W2Mo2Se5Te3 (P3m1) by PET-OMat-S+D3(BJ) (machine-learned potential) → volume of the unit cell 258.0 Å³, number of atoms in the cell 12